Simulation summary

| formula | symmetry | theory | result |
|---|---|---|---|
| orthorhombic SnNi$_4$As$_3$ | Imm2, #44 | r2SCAN, from the Fermi surface | average unscreened plasma frequency 5.25 eV |
| orthorhombic Ir$_6$Cs$_3$Ge$_5$Si | Imm2, #44 | r²SCAN | mean atomic volume 25 Å^3/atom |